Ga4Sb3As (I-42m), electrons by HSE06 + spin-orbit coupling -> absolute Seebeck coefficient S(T = 600 K) at doping level N = 1e+18 cm⁻³ -416 uV/K, absolute Seebeck coefficient S(T = 600 K) at doping level N = 1e+19 cm⁻³ -233 uV/K, absolute Seebeck coefficient S(T = 600 K) at doping level N = 1e+20 cm⁻³ -104 uV/K
BePb₂SnTe₄ (#10) by PBEsol -> lowest q = 0 optical phonon frequency ν_opt (minus sign if imaginary) -178.5 cm^-1
V₃AlC₂ (#194) by r²SCAN -> mean atomic volume 10.9 Å³ per atom
orthoferrite YFeO₃(121) surface, top layer O, then 2 O, O and O by r2SCAN+U -> on-site magnetic moment μ of the outermost Fe atoms 3.76 μB
Cu₃AuAg₆ (#5) by r²SCAN (remark: doubtful: the k-mesh, or the interpolation on it, may be too coarse) -> DOS within ~0.4 eV of E_F 0.260 states/eV per atom
Sr2CoAuP2 (P-6m2) by PBEsol (remark: doubtful) -> net spin moment 0.20 μB/atom
Ac₄FeOS₆ (#8) by r²SCAN -> average QTAIM charge of Fe 0.85 e, average QTAIM charge of Ac 2.13 e, average QTAIM charge of O -1.47 e, average QTAIM charge of S -1.31 e
W₂FeB₂ (#127) by r2SCAN+SOC -> DOS within ~0.2 eV of E_F 0.425 states/eV per atom, largest atomic spin magnetic moment 1.999 μB, highest atom-resolved orbital moment m_L in absolute value 0.102 μB
Al6N5P (P31m) by PBEsol (remark: doubtful) -> harmonic mean of the directional hole effective masses 0.814 m0
Ni₂PdO₄ (#65) by r2SCAN+U and HSE06 -> electronic dielectric constant 5.61, lattice contribution to the permittivity ε_latt 4.38, optical index n 2.37, birefringence 0.566, normal-incidence reflectivity from ε_∞ 0.165, α_e 10.8 Å³ per formula unit
HfNiRhAu (Pmmm) by r²SCAN -> imaginary part of the interband dielectric function at 0.5 eV 1.7, imaginary part of the interband dielectric function at 0.75 eV 4.5, imaginary part of the interband dielectric function at 1 eV 13, imaginary part of the interband dielectric function at 1.25 eV 22, imaginary part of the interband dielectric function at 1.5 eV 30, imaginary part of the interband dielectric function at 2 eV 37
InGeSbSe4 (R3m) by r2SCAN+rVV10 -> lowest q = 0 optical phonon frequency ν_opt (minus sign if imaginary) 35.99 cm^-1
CdPt₅P (#123), using the MgPt₅P cell parameters by HSE06 -> lowest q = 0 optical phonon frequency ν_opt (minus sign if imaginary) 65.14 cm^-1
FeCrN₂ (#122) by r²SCAN -> shear modulus G 61.2 GPa, E 166 GPa, Poisson's ratio 0.36, D_calc 5.21 g/cm3, B 193 GPa, universal anisotropy index (5G_V/G_R + K_V/K_R − 6) 0.39
CrV₂O₆ (#2) by r2SCAN+U -> second-order elastic constant C44 39.6 GPa, second-order elastic constant C55 40.0 GPa, second-order elastic constant C66 50.0 GPa, second-order elastic constant C14 -8.8 GPa, second-order elastic constant C15 0.6 GPa, second-order elastic constant C16 10.6 GPa
RbMnVCl6 (C2) by r2SCAN+U+rVV10 -> energy above hull (E_hull) 25 meV atom⁻¹, D_calc 2.63 g/cm3